Simulation summary

formula & space group & system & theory & adsorption energy of H by HSE06+D4 [eV] \\
\hline
HgBeS2 & I-42d & (110) surface & the study of adsorption in HSE06+D4 (starting from r2SCAN's structures) & 0.97 \\
AlRh₂Si₂ (0001) surface & P3̄m1 & - & the study of adsorption in HSE06+D4 (starting from r2SCAN's structures) & -0.064 \\